Li6MgIn2 (space group Pnnm)
functional: r2SCAN
volume of the unit cell (Z = 2): 332.3 Å³
volume per atom: 18.46 Å³

BiVLiNaO6 (space group No. 146)
functional: PBEsol
volume of the unit cell (hexagonal axes): 356.5 Å³
number of formula units Z: 3

SrMg3 (space group No. 225)
functional: PBEsol
volume of the unit cell (16 atoms): 441.9 Å³
volume per atom: 27.62 Å³

TcFeO3 (space group No. 9)
functional: r²SCAN+U+rVV10
volume of the unit cell: 215.2 Å³
number of atoms in the cell: 20

Mg2HgCdS4 (space group I-4)
functional: r²SCAN+rVV10
volume of the unit cell (16 atoms): 381.0 Å³

O (space group No. 139)
functional: optB88-vdW
volume of the unit cell (4 atoms): 42.19 Å³

Hf3ZrC3O (space group Pmmm)
functional: PBE
volume of the unit cell (Z = 1): 100.1 Å³
volume per atom: 12.51 Å³

Pd8Pt2NbTa (space group No. 12)
functional: MACE-MPA-0 (machine-learned potential)
volume of the unit cell (24 atoms): 376.4 Å³

TiAu4 (space group Pnma)
functional: PET-MAD-S 1.6 (machine-learned potential)
volume of the unit cell: 342.4 Å³
number of formula units Z: 4
volume per atom: 17.12 Å³

Ni2Ir5Si2Ge2 (space group No. 156)
functional: LDA
volume of the unit cell (11 atoms): 149.6 Å³

NpPtSrO6 (space group No. 163)
functional: r2SCAN
volume of the unit cell: 270.7 Å³
number of atoms in the cell: 18
volume per atom: 15.04 Å³

W4Se3STe4 (space group No. 6)
functional: rVV10
volume of the unit cell: 283.4 Å³
number of atoms in the cell: 12

NbZr2CrN4 (space group No. 12)
functional: MACE-MPA-0 (machine-learned potential)
volume of the unit cell (16 atoms): 176.9 Å³
volume per atom: 11.06 Å³

Sn4Ag3Co5Zr4 (space group No. 215)
functional: PET-OMat-S (machine-learned potential)
volume of the unit cell (16 atoms): 273.2 Å³

AlZnY (space group No. 194)
functional: PET-OMat-S (machine-learned potential)
volume of the unit cell (6 atoms): 124.5 Å³

ZnCuMg4 (space group No. 97)
functional: LDA
volume of the unit cell (12 atoms): 217.6 Å³

CoTl2Br4 (space group No. 11)
functional: r²SCAN+rVV10
volume of the unit cell (Z = 2): 440.4 Å³
volume per atom: 31.46 Å³

Ga4InP3Sb2 (space group No. 160)
functional: PBEsol
volume of the unit cell (hexagonal axes): 733.3 Å³
number of atoms in the cell: 30

AlNaF4 (space group No. 62)
functional: r2SCAN
volume of the unit cell: 557.8 Å³
number of formula units Z: 8

Ga2LiGe2 (space group No. 122)
functional: r2SCAN
volume of the unit cell: 395.4 Å³
number of formula units Z: 4

Xe (space group No. 225)
functional: PET-OMat-S+D3(BJ) (machine-learned potential)
volume of the unit cell (4 atoms): 251.0 Å³

HfMgNa2Te4 (space group No. 10)
functional: r2SCAN
volume of the unit cell (8 atoms): 231.3 Å³

ScNiTlF6 (space group No. 149)
functional: PBEsol
volume of the unit cell: 149.5 Å³
number of atoms in the cell: 9

Mo4C2SiGe (space group P-6m2)
functional: LDA
volume of the unit cell (8 atoms): 101.2 Å³